Task: estimate the r2SCAN meta-GGA result for trigonal Ru3H in P-3m1, No. 164.
Answer: shear modulus 210 GPa and Young's modulus 518 GPa